Q: What does r2SCAN+U+rVV10 give for PbMnH2Cl8 [C2/m]?
A: The calculated electronic band gap is 1.04 eV.

Q: What does PBEsol give for WIr [P4/mmm]?
A: The calculated electronic band gap is 0.00 eV.

Experiment gives unstrained MgTe (β, wurtzite, P63mc) a band gap of 3.49 eV (direct).
Q: What does DD-PBE0 give for wurtzite magnesium telluride (under uniaxial strain of -3% in the [11-20] direction, other dimensions fixed)?
A: The calculated electronic band gap is 3.70 eV.

Task: estimate the LDA result for Ag2AlBSe4 [I-4, no. 82].
Answer: calculated electronic band gap 1.29 eV

Q: What does HSE06 give for silver indium gallium selenide (Ag3In2GaSe6) [C2, no. 5]?
A: The calculated electronic band gap is 1.09 eV.

Task: estimate the HSE06 result for LaCuTa2O7Br [P4/mmm, no. 123].
Answer: calculated electronic band gap 2.13 eV

Task: estimate the HSE06 result for cadmium zinc gallium nitride (Cd4ZnGaN2) [P-6m2, no. 187].
Answer: calculated electronic band gap 0.00 eV

Q: What does B3PW91 give for Mg2CdZn2S5 [I-4m2]?
A: The calculated electronic band gap is 3.78 eV.